First-principles data

Compound & Space group & Theory & Result \\
\hline
CdCo$_{6}$Ge$_{6}$ & P6/mmm & PBEsol & volume of the conventional unit cell (Z = 1) 168.1 Å³ \\
Zn$_{2}$SSe & P3m1 & PBE & volume of the conventional unit cell (4 atoms) 87.14 Å³ \\
LiCuMnF4 & Imma & PBE+U & cell volume 346.1 Å³; number of atoms in the cell 28; volume per atom 12.36 Å³ \\
HfSn$_{3}$Se$_{8}$ & P-4m2 & PBE+D3(BJ) & volume of the unit cell 311.5 Å³; number of atoms in the cell 12 \\
TiCl$_{4}$ & P2/c & PET-OMat-S+D3(BJ) (machine-learned potential) & volume of the conventional unit cell 248.8 Å³; number of atoms in the cell 10 \\
A-type Y2O3 & P-3m1 & r²SCAN & unit-cell volume (5 atoms) 67.67 Å³ \\
LiSiBO$_{4}$ & R3 & r²SCAN & unit cell volume (hexagonal axes) 1163 Å³; number of formula units Z 18 \\
ScB3P4 & Amm2 & rVV10 & cell volume V (32 atoms) 561.6 Å³ \\
Ne & Fm-3m & PET-OMAD-S+D3(BJ) (machine-learned potential) & volume of the unit cell 83.55 Å³; number of atoms in the cell 4 \\
Na$_{3}$Cu$_{2}$AuC$_{6}$ & C2/m & SOGGA11 & unit cell volume (Z = 2) 502.4 Å³ \\
Cs$_{2}$AgCoF$_{6}$ & I4/mmm & r2SCAN+U & volume of the conventional unit cell 339.4 Å³; number of formula units Z 2 \\
CaTiO$_{3}$ & R-3 & r²SCAN & unit cell volume (hexagonal axes, 30 atoms) 362.4 Å³; volume per atom 12.08 Å³ \\
Sr$_{3}$CaZr$_{4}$O$_{12}$ & P-42m & PBEsol & unit-cell volume 269.7 Å³; number of formula units Z 1; volume per atom 13.48 Å³ \\
Ba$_{2}$CaFeO$_{6}$ & Fm-3m & r2SCAN+U & volume of the unit cell 558.8 Å³; number of formula units Z 4 \\
HfTiAuN & Cmcm & r²SCAN & unit cell volume (Z = 4) 229.8 Å³; volume per atom 14.36 Å³ \\
pyrite-type RuTe$_{2}$ & - & r2SCAN+rVV10 & conventional cell volume (12 atoms) 264.2 Å³; volume per atom 22.02 Å³ \\
argutite (GeO$_{2}$) & - & r²SCAN & unit cell volume 56.48 Å³; number of formula units Z 2 \\
TiTa$_{2}$Sb & P4$_{2}$/mmc & r2SCAN+D3(BJ) & unit cell volume 142.3 Å³; number of atoms in the cell 8; volume per atom 17.79 Å³ \\
Na$_{2}$InAlS$_{4}$ & I-4 & r2SCAN+rVV10 & unit cell volume 382.1 Å³; number of atoms in the cell 16 \\
Ba2HoRuO6 & Fm-3m & r²SCAN & volume of the unit cell (40 atoms) 578.8 Å³ \\
BiSbV$_{2}$O$_{8}$ & P2 & PBEsol & unit-cell volume 188.0 Å³; number of atoms in the cell 12 \\
Mg$_{2}$ZnAl & P4mm & PBEsol & volume of the unit cell 73.67 Å³; number of formula units Z 1; volume per atom 18.42 Å³ \\
TiSi & Pm-3m & PBEsol & cell volume 29.17 Å³; number of atoms in the cell 2 \\
Mg$_{2}$CdSe$_{3}$ & Cc & r2SCAN+rVV10 & cell volume (Z = 4) 642.5 Å³; volume per atom 26.77 Å³ \\
Pt$_{4}$TiSSe$_{9}$ & P3m1 & rVV10 & unit cell volume (15 atoms) 329.9 Å³ \\
Y$_{2}$ZnGeO$_{6}$ & I4$_{1}$/a & r²SCAN & volume of the conventional unit cell (Z = 16) 1963 Å³ \\
La$_{4}$RhAu$_{2}$In & R-3m & MACE-MPA-0 (machine-learned potential) & unit-cell volume (hexagonal axes, 24 atoms) 651.9 Å³ \\
CdNbPt2 & P4/mmm & PBEsol & unit cell volume (4 atoms) 65.26 Å³; volume per atom 16.32 Å³ \\
HfZrTi$_{2}$O$_{8}$ & Imm2 & PBEsol & cell volume (24 atoms) 274.5 Å³; volume per atom 11.44 Å³ \\
Ag & - & PBEsol & unit cell volume 67.51 Å³; number of atoms in the cell 4 \\
Ba$_{3}$GaN$_{3}$ & P6$_{3}$/m & PET-OMat-S+D3(BJ) (machine-learned potential) & unit-cell volume 319.3 Å³; number of atoms in the cell 14 \\
Hf2Ag7Au & Amm2 & PET-MAD-S 1.6 (machine-learned potential) & unit cell volume 360.0 Å³; number of formula units Z 2 \\